Calculated properties

r²SCAN+rVV10 run on amorphous Se₅₀Sb₂₁Te₁₇Ge₁₂ (remark: a learned potential made the glass) finished: density (d) = 5.031 g cm⁻³, elastic modulus = 19.086 GPa, average atomic coordination = 2.533, average bond length = 2.580 Å, energy of formation ΔEf = -0.135 eV/atom
r2SCAN run on Mg2HfZrO6 in R3 finished: theoretical density = 5.97 g cm⁻³, energy relative to competing phases = 63 meV/atom, E_coh = 6.64 eV/atom
r2SCAN run on Co₂B (dicobalt boride) in Fddd finished: theoretical density = 8.28 g cm⁻³, energy relative to competing phases = 8 meV/atom, E_coh = 5.40 eV/atom, density of states at the Fermi level = 0.60 per eV per atom [experiment: Co2B (I4/mcm): density 8100 kg/m³]
r²SCAN+rVV10 run on amorphous HfO₂-Ta₂O₅-SiO₂-La₂O₃ (molar ratio 65.9:11.8:16.5:5.9) (remark: a learned potential made the glass) finished: density (d) = 7.765 g cm⁻³, elastic modulus = 111.507 GPa, average cation CN = 5.980, average bond length = 2.089 Å, energy of formation ΔEf = -3.477 eV/atom
r2SCAN run on Ag₄AuBa₂Ga₃ in P-4m2 finished: theoretical density = 7.77 g cm⁻³
r²SCAN+U run on B₂GeNiO₆ in R-3 finished: theoretical density = 4.82 g cm⁻³, energy relative to competing phases = -12 meV/atom
r²SCAN+rVV10 run on amorphous Ta₂O₅-ZrO₂ (molar ratio 43.9:56.1) (remark: a learned potential made the glass) finished: mass per unit volume = 6.82 g cm⁻³
r²SCAN+rVV10 run on NbSe (niobium monoselenide) in C2/m finished: theoretical density = 7.43 g cm⁻³, energy relative to competing phases = 38 meV/atom, E_coh = 5.61 eV/atom, density of states at the Fermi level = 0.46 per eV per atom
r2SCAN run on Ni₄SiSr in Cmmm finished: theoretical density = 6.84 g cm⁻³, energy relative to competing phases = 54 meV/atom, E_coh = 4.46 eV/atom, density of states at the Fermi level = 0.44 per eV per atom
r2SCAN run on I₄InK₂Tl in P2/m finished: theoretical density = 4.250 g cm⁻³, average nearest-neighbor distance ⟨dNN⟩ = 3.533 Å, cell parameter a = 8.641 Å, length of lattice vector b = 4.991 Å, c lattice constant = 8.691 Å, β angle of the conventional unit cell = 109.4 degrees
r2SCAN run on Fe₉Mn₃Rh in P1 finished: theoretical density = 7.90 g cm⁻³, energy relative to competing phases = 154 meV/atom, E_coh = 4.34 eV/atom, density of states at the Fermi level = 0.67 per eV per atom
r2SCAN run on Mg2HfZr2 in I4/mmm finished: theoretical density = 6.01 g cm⁻³, energy relative to competing phases = -4 meV/atom, E_coh = 4.27 eV/atom, density of states at the Fermi level = 0.69 per eV per atom
r²SCAN+rVV10 run on In₆Mg₂Sn in C2/m finished: theoretical density = 6.49 g cm⁻³, E_coh = 2.59 eV/atom, density of states at the Fermi level = 0.40 per eV per atom
r2SCAN run on LiAlH4 in P21/c finished: theoretical density = 1.24 g cm⁻³, energy relative to competing phases = -8 meV/atom, E_coh = 2.65 eV/atom [experiment: LiAlH4 (phase not stated): density 0.917 g/cm³ (298 K, monoclinic)]
r2SCAN run on In2WN2 in P-6 finished: theoretical density = 8.94 g cm⁻³, E_coh = 4.71 eV/atom, density of states at the Fermi level = 0.32 per eV per atom
r2SCAN run on Sm2RhAg in Fm-3m finished: theoretical density = 9.29 g cm⁻³, energy relative to competing phases = 39 meV/atom, density of states at the Fermi level = 0.63 per eV per atom